Calculated properties

HSE06+BSE gives rubidium palladium hydride (Rb2PdH4) [No. 139] an energy of the lowest optically active exciton of 2.649 eV.

HSE06+BSE gives NiKO6I [No. 149] an energy of the lowest optically active exciton of 2.679 eV and an optical absorption threshold at 10 per micron of 2.520 eV.